Simulation summary

| compound | symmetry | functional | formation enthalpy [eV per atom] |
|---|---|---|---|
| rhombohedral potassium silver arsenide K3Ag3As2 | R-3m | r²SCAN | -0.4 |